First-principles data

crystal  symmetry  functional  remark  result
Co2RhNi3Cd6  Immm  SevenNet-l3i5 (machine-learned potential)  -  cell volume 377.4 Å³; number of formula units Z 2
NiIn2  Fm-3m  DFT-LDA  -  cell volume V 220.7 Å³; number of formula units Z 4
Mn2Fe2Al  I4/mmm  r²SCAN  -  conventional cell volume (Z = 2) 129.6 Å³; volume per atom 12.96 Å³
MnNiO2  C2/m  SevenNet-l3i5 (machine-learned potential)  -  cell volume V (Z = 2) 83.26 Å³
Hf3TeSSe4  Cm  PET-OMat-S (machine-learned potential)  doubtful: it relaxed to a cell whose proportions differ from the given one's by over 8%  unit-cell volume (18 atoms) 539.6 Å³; volume per atom 29.98 Å³
kesterite Cu2ZnSnS4  -  HSEsol  -  volume of the conventional unit cell 312.0 Å³; number of formula units Z 2
YFeB4  Pbam  r²SCAN  -  volume of the conventional unit cell (Z = 4) 229.7 Å³; volume per atom 9.570 Å³
Cd6S3SeTe2  C2/m  GGA-PBEsol  -  cell volume 540.4 Å³; number of formula units Z 2; volume per atom 22.52 Å³
PtCuAl5  Cm  SevenNet-l3i5 (machine-learned potential)  -  conventional cell volume 214.0 Å³; number of atoms in the cell 14
NaLuF4  P1  r²SCAN  -  unit cell volume 208.1 Å³; number of atoms in the cell 18
SrGa2TiO6  P4/mmm  r²SCAN  -  unit cell volume 107.7 Å³; number of formula units Z 1
elpasolite Cs2LiYCl6  Fm-3m  r²SCAN  -  volume of the conventional unit cell 1149 Å³; number of atoms in the cell 40
cubic Laves phase TiCr2  -  r²SCAN  -  volume of the conventional unit cell (Z = 8) 317.5 Å³; volume per atom 13.23 Å³
TiRhAl5  P4/mmm  HISS  -  volume of the unit cell 110.4 Å³; number of atoms in the cell 7
W15IrB16  C2  r²SCAN  -  unit cell volume 662.4 Å³; number of formula units Z 2; volume per atom 10.35 Å³
Ti2SiGe  Pmmm  GGA-PBE  -  unit-cell volume (4 atoms) 61.77 Å³; volume per atom 15.44 Å³
NiAu  R-3m  GGA-PBEsol  -  volume of the unit cell (hexagonal axes) 83.65 Å³; number of atoms in the cell 6
Fe3Cr2Sb(PO4)6  P1  r2SCAN+U  -  cell volume V (36 atoms) 445.7 Å³
Mg3GaN  Pm-3m  vdW-DF2  -  conventional cell volume (Z = 1) 81.47 Å³; volume per atom 16.29 Å³
Y5SiSe4  I4/m  r²SCAN  -  conventional cell volume (Z = 2) 485.0 Å³
CsBiSeTe  Pmm2  SevenNet-l3i5 (machine-learned potential)  -  unit-cell volume 213.0 Å³; number of atoms in the cell 4
In2SnSe4  C2/m  r²SCAN  -  unit-cell volume (14 atoms) 385.1 Å³
YRh2B2C  I4/mmm  GGA-PBEsol  -  volume of the unit cell (12 atoms) 144.5 Å³
Ni6Zn2C  Fm-3m  HSE  -  unit cell volume (36 atoms) 379.5 Å³; volume per atom 10.54 Å³